Calculated properties

Task: estimate the r2SCAN result for Cu2AuVSe4 (space group P-42c).
Answer: phonon mean free path at which the normalized cumulative κL reaches 0.5 (BTE with r2SCAN, T = 300 K) 111.3 nm, average LTC at 300 K excluding isotope scattering, from r2SCAN Boltzmann transport calculations 1.94 W/(m K) and r2SCAN BTE 4ph share of heat-carrying phonon scattering at T = 300 K 18.6 %